Computed values

## Sr2CaPd9 in #166
r²SCAN results
occupation n_4d per Pd atom: 9.5
centroid of the occupied Pd 4d PDOS (EF = 0): -2.47 eV

## KMnP4O12 in #12
r2SCAN+U results
occupation n_2p per O atom: 5.0
mean energy of the filled oxygen 2p states measured from the valence band edge: -3.48 eV